[HSE06] Ba2Pd2SeS3 [Ima2]: volume of the unit cell (32 atoms) = 852.9 Å³
[PET-OMAD-S (machine-learned potential)] cubic SrB6 [Pm-3m, cubic]: volume of the unit cell (Z = 1) = 72.73 Å³
[Stillinger-Weber (force field)] rhombohedral CdZn3Se2Te2 [R3m, rhombohedral]: volume of the unit cell (hexagonal axes) = 640.0 Å³, number of formula units Z = 3, volume per atom = 26.67 Å³
[r2SCAN+U] Y2Mn2O7 [Fd-3m]: volume of the unit cell = 974.2 Å³, number of formula units Z = 8, volume per atom = 11.07 Å³
[LDA] LaScY2O6 [R3]: volume of the unit cell (hexagonal axes, 30 atoms) = 414.6 Å³
[rVV10] trigonal In3Ga3N4Sb2 [P3m1, trigonal]: volume of the unit cell (12 atoms) = 225.1 Å³, volume per atom = 18.76 Å³
[r2SCAN] monoclinic FeGe2 [C2/m, monoclinic]: volume of the unit cell (18 atoms) = 291.2 Å³, volume per atom = 16.18 Å³
[HSE06] Hf6NO [R-3]: volume of the unit cell (hexagonal axes, 24 atoms) = 416.7 Å³
[optB88-vdW] tetragonal Ti2SiPTe2 [P-4m2, tetragonal]: volume of the unit cell = 126.1 Å³, number of atoms in the cell = 6
[r2SCAN] tetragonal La2NiP2 [I4/mmm, tetragonal]: volume of the unit cell = 248.7 Å³, number of formula units Z = 2, volume per atom = 24.87 Å³
[r2SCAN+U+rVV10] monoclinic Sn2WF8 [C2/m, monoclinic]: volume of the unit cell = 362.1 Å³, number of formula units Z = 2
[r2SCAN] triclinic GaPOS3 [P1, triclinic]: volume of the unit cell (6 atoms) = 126.5 Å³
[r2SCAN] orthorhombic AgPaS3 [Pmc2_1, orthorhombic]: volume of the unit cell = 219.4 Å³, number of atoms in the cell = 10
[r2SCAN+U] monoclinic MnPtPuO6 [C2/c, monoclinic]: volume of the unit cell = 423.7 Å³, number of formula units Z = 4
[r2SCAN] Li3NdTb2Se6 [C2/m]: volume of the unit cell = 573.4 Å³, number of formula units Z = 2
[PBEsol] tetragonal LaFe2P2 [I4/mmm, tetragonal]: volume of the unit cell = 152.8 Å³, number of atoms in the cell = 10